Simulation summary

Zr3Ru3Ge2Si in P-62m | hybrid DFT (HSE06) | unit cell volume: 144.4 Å³ | number of atoms in the cell: 9
ThRh2B2C in I4/mmm | MACE-MPA-0 (machine-learned potential) | unit cell volume: 155.2 Å³ | number of formula units Z: 2